Simulation summary

La2Pd9Al16 (Immm, no. 71); r²SCAN; unscreened plasma energy of free electrons: 4.28 eV; least unscreened plasma energy over polarisations: 2.61 eV; lowest plasmon: 15.53 eV; plasmonic quality −ε1/ε2 at 633 nm: 0.25; sunlight absorbed by an opaque piece: 39 %; daylight through a 10 nm film: 28 %
IrPdZnIn (Pmmm); r²SCAN; unscreened plasma energy of free electrons: 5.25 eV; least unscreened plasma energy over polarisations: 4.51 eV; lowest plasmon: 13.20 eV; plasmonic quality −ε1/ε2 at 633 nm: 0.18; sunlight absorbed by an opaque piece: 41 %; daylight through a 10 nm film: 27 %
CaMn6P4 (P-6m2, no. 187); r²SCAN; unscreened plasma energy of free electrons: 2.17 eV; lowest plasmon: 18.39 eV; sunlight absorbed by an opaque piece: 51 %; daylight through a 10 nm film: 29 %; mean interband ε2 from 800 to 2500 nm: 26
Ti2NbZnN (P4/mmm); r²SCAN; unscreened plasma energy of free electrons: 2.13 eV; least unscreened plasma energy over polarisations: 1.89 eV; lowest plasmon: 9.86 eV; sunlight absorbed by an opaque piece: 45 %; daylight through a 10 nm film: 18 %; width of hyperbolic range: 0.00 eV
Cu2In (Fd-3m, no. 227); r²SCAN; unscreened plasma energy of free electrons: 6.50 eV; lowest plasmon: 13.26 eV; plasmonic quality −ε1/ε2 at 633 nm: 0.87; sunlight absorbed by an opaque piece: 27 %; daylight through a 10 nm film: 18 %; mean interband ε2 from 800 to 2500 nm: 44
La4YGa5 (P4/mmm, no. 123); r²SCAN; unscreened plasma energy of free electrons: 3.40 eV; least unscreened plasma energy over polarisations: 2.73 eV; lowest plasmon: 12.67 eV; plasmonic quality −ε1/ε2 at 633 nm: 0.23; sunlight absorbed by an opaque piece: 38 %; daylight through a 10 nm film: 18 %
YAuZn3 (P2_1/m, no. 11); r²SCAN; unscreened plasma energy of free electrons: 4.66 eV; least unscreened plasma energy over polarisations: 4.39 eV; lowest plasmon: 12.25 eV; plasmonic quality −ε1/ε2 at 633 nm: 0.46; sunlight absorbed by an opaque piece: 33 %; daylight through a 10 nm film: 21 %
YIr3Al2 (P6/mmm); r²SCAN; unscreened plasma energy of free electrons: 4.80 eV; least unscreened plasma energy over polarisations: 2.69 eV; lowest plasmon: 10.48 eV; plasmonic quality −ε1/ε2 at 633 nm: 0.29; sunlight absorbed by an opaque piece: 36 %; daylight through a 10 nm film: 25 %
ZrTiGe2Sb2 (P4mm, no. 99); r²SCAN; unscreened plasma energy of free electrons: 4.10 eV; least unscreened plasma energy over polarisations: 2.32 eV; lowest plasmon: 17.52 eV; sunlight absorbed by an opaque piece: 48 %; daylight through a 10 nm film: 17 %; width of hyperbolic range: 0.00 eV
Sr2SnSb4 (P-4m2, no. 115); r²SCAN+rVV10; unscreened plasma energy of free electrons: 4.37 eV; least unscreened plasma energy over polarisations: 0.40 eV; lowest plasmon: 13.25 eV; sunlight absorbed by an opaque piece: 51 %; daylight through a 10 nm film: 46 %; width of hyperbolic range: 1.04 eV
CaRh3Zn2 (P6/mmm); r²SCAN; unscreened plasma energy of free electrons: 3.85 eV; least unscreened plasma energy over polarisations: 3.70 eV; lowest plasmon: 12.05 eV; plasmonic quality −ε1/ε2 at 633 nm: 0.75; sunlight absorbed by an opaque piece: 31 %; daylight through a 10 nm film: 26 %
RuRhZnSb (F-43m, no. 216); r²SCAN; unscreened plasma energy of free electrons: 4.42 eV; lowest plasmon: 18.02 eV; sunlight absorbed by an opaque piece: 46 %; daylight through a 10 nm film: 22 %; mean interband ε2 from 800 to 2500 nm: 26
RhPd2Zn3 (P4/mmm, no. 123); r²SCAN; unscreened plasma energy of free electrons: 5.54 eV; least unscreened plasma energy over polarisations: 5.30 eV; plasmonic quality −ε1/ε2 at 633 nm: 0.34; sunlight absorbed by an opaque piece: 39 %; daylight through a 10 nm film: 29 %; width of hyperbolic range: 0.00 eV
Ti3TcRh2 (P4/mmm, no. 123); r²SCAN; unscreened plasma energy of free electrons: 4.27 eV; least unscreened plasma energy over polarisations: 3.28 eV; lowest plasmon: 10.84 eV; sunlight absorbed by an opaque piece: 43 %; daylight through a 10 nm film: 16 %; width of hyperbolic range: 0.00 eV
Y2Sn5 (Pmmn); r²SCAN; unscreened plasma energy of free electrons: 4.54 eV; least unscreened plasma energy over polarisations: 2.43 eV; lowest plasmon: 14.11 eV; plasmonic quality −ε1/ε2 at 633 nm: 0.33; sunlight absorbed by an opaque piece: 34 %; daylight through a 10 nm film: 23 %
Sr3Rh7B2 (R-3m, no. 166); r²SCAN; unscreened plasma energy of free electrons: 3.67 eV; least unscreened plasma energy over polarisations: 3.06 eV; lowest plasmon: 9.98 eV; plasmonic quality −ε1/ε2 at 633 nm: 0.58; sunlight absorbed by an opaque piece: 35 %; daylight through a 10 nm film: 34 %
In2GaBi2 (Ibam, no. 72); r²SCAN+rVV10; unscreened plasma energy of free electrons: 6.56 eV; least unscreened plasma energy over polarisations: 5.24 eV; lowest plasmon: 12.23 eV; plasmonic quality −ε1/ε2 at 633 nm: 1.2; sunlight absorbed by an opaque piece: 17 %; daylight through a 10 nm film: 11 %
NiPd3Cu4 (P4/mmm, no. 123); r²SCAN; unscreened plasma energy of free electrons: 5.13 eV; least unscreened plasma energy over polarisations: 5.01 eV; plasmonic quality −ε1/ε2 at 633 nm: 0.53; sunlight absorbed by an opaque piece: 34 %; daylight through a 10 nm film: 25 %; width of hyperbolic range: 0.00 eV
V2Ni4Pt3 (C2/m); r²SCAN; unscreened plasma energy of free electrons: 2.74 eV; least unscreened plasma energy over polarisations: 2.34 eV; plasmonic quality −ε1/ε2 at 633 nm: 0.25; sunlight absorbed by an opaque piece: 31 %; daylight through a 10 nm film: 9 %; width of hyperbolic range: 0.00 eV
Ca3Zn3Ga (C2/m, no. 12); r²SCAN; unscreened plasma energy of free electrons: 3.61 eV; least unscreened plasma energy over polarisations: 2.30 eV; lowest plasmon: 11.20 eV; plasmonic quality −ε1/ε2 at 633 nm: 0.74; sunlight absorbed by an opaque piece: 34 %; daylight through a 10 nm film: 38 %
SrHgPb (P63mc); r²SCAN; unscreened plasma energy of free electrons: 1.88 eV; least unscreened plasma energy over polarisations: 1.64 eV; lowest plasmon: 9.68 eV; sunlight absorbed by an opaque piece: 42 %; daylight through a 10 nm film: 14 %; width of hyperbolic range: 0.00 eV
Ni12Cu2Si7 (P-6, no. 174); r²SCAN; unscreened plasma energy of free electrons: 4.26 eV; least unscreened plasma energy over polarisations: 3.97 eV; lowest plasmon: 19.30 eV; plasmonic quality −ε1/ε2 at 633 nm: 0.14; sunlight absorbed by an opaque piece: 43 %; daylight through a 10 nm film: 29 %
BaSi (Pnma, no. 62); r²SCAN; unscreened plasma energy of free electrons: 1.55 eV; least unscreened plasma energy over polarisations: 1.13 eV; lowest plasmon: 10.52 eV; sunlight absorbed by an opaque piece: 59 %; daylight through a 10 nm film: 37 %; width of hyperbolic range: 0.00 eV
Nb3Ir4Zn (P4/mmm, no. 123); r²SCAN; unscreened plasma energy of free electrons: 6.88 eV; least unscreened plasma energy over polarisations: 6.23 eV; lowest plasmon: 13.21 eV; sunlight absorbed by an opaque piece: 37 %; daylight through a 10 nm film: 15 %; width of hyperbolic range: 0.00 eV
Sr4Bi3 (I-43d, no. 220); r²SCAN+rVV10; unscreened plasma energy of free electrons: 1.69 eV; lowest plasmon: 11.74 eV; sunlight absorbed by an opaque piece: 68 %; daylight through a 10 nm film: 51 %; mean interband ε2 from 800 to 2500 nm: 8.5
Ta2Ni3Al (P6_3/mmc, no. 194); r²SCAN; unscreened plasma energy of free electrons: 3.31 eV; least unscreened plasma energy over polarisations: 3.07 eV; lowest plasmon: 8.75 eV; sunlight absorbed by an opaque piece: 39 %; daylight through a 10 nm film: 18 %; width of hyperbolic range: 0.00 eV
La6Sb2AsSe3 (C2/m); r²SCAN+rVV10; unscreened plasma energy of free electrons: 3.37 eV; least unscreened plasma energy over polarisations: 3.14 eV; lowest plasmon: 1.34 eV; width of clear window above plasmon: 0.31 eV; sunlight absorbed by an opaque piece: 60 %; daylight through a 10 nm film: 54 %
Ta2Ru5Rh (Pbam, no. 55); r²SCAN; unscreened plasma energy of free electrons: 6.10 eV; least unscreened plasma energy over polarisations: 5.82 eV; lowest plasmon: 10.40 eV; plasmonic quality −ε1/ε2 at 633 nm: 0.07; sunlight absorbed by an opaque piece: 31 %; daylight through a 10 nm film: 18 %
WMnCo2 (P4/mmm, no. 123); r²SCAN; unscreened plasma energy of free electrons: 4.30 eV; least unscreened plasma energy over polarisations: 3.96 eV; lowest plasmon: 16.49 eV; sunlight absorbed by an opaque piece: 46 %; daylight through a 10 nm film: 16 %; width of hyperbolic range: 0.00 eV
CuAuSi (Fmmm, no. 69); r²SCAN; unscreened plasma energy of free electrons: 4.62 eV; least unscreened plasma energy over polarisations: 3.78 eV; lowest plasmon: 17.19 eV; plasmonic quality −ε1/ε2 at 633 nm: 0.03; sunlight absorbed by an opaque piece: 41 %; daylight through a 10 nm film: 17 %
Ca3Pd4Sb4 (Immm, no. 71); r²SCAN; unscreened plasma energy of free electrons: 3.36 eV; least unscreened plasma energy over polarisations: 2.48 eV; lowest plasmon: 13.55 eV; sunlight absorbed by an opaque piece: 56 %; daylight through a 10 nm film: 42 %; width of hyperbolic range: 0.00 eV
Y4AuGa3 (Pmm2, no. 25); r²SCAN; unscreened plasma energy of free electrons: 2.74 eV; least unscreened plasma energy over polarisations: 1.55 eV; lowest plasmon: 13.31 eV; plasmonic quality −ε1/ε2 at 633 nm: 0.14; sunlight absorbed by an opaque piece: 46 %; daylight through a 10 nm film: 38 %